Calculated properties

PET-OMAD-S (machine-learned potential) gives GaSbBN₃ (No. 156) a formation energy of 0.05 eV/atom.